Calculations on TaWN2 [P-6m2] (-2.4% biaxial strain in the (0001) plane) with DFT-PBEsol yield a length of lattice vector a of 2.818 Å, a lattice parameter c of 5.821 Å, a volumetric mass density of 16.30 g/cm3, an average nearest-neighbor distance of 2.175 Å, a shortest N nearest-neighbour distance of 2.167 Å and a longest N bond length in the first coordination shell of 2.198 Å.
Calculations on C12H16CdN2S8 [C2/m] (biaxially strained by +0.8% in the (010) plane) with r2SCAN+D3(BJ) yield a length of lattice vector a of 16.81 Å, a unit cell dimension b of 7.788 Å, a lattice parameter c of 9.417 Å, a volumetric mass density of 1.739 g/cm3, an average nearest-neighbor distance of 1.313 Å and a shortest N nearest-neighbour distance of 1.333 Å.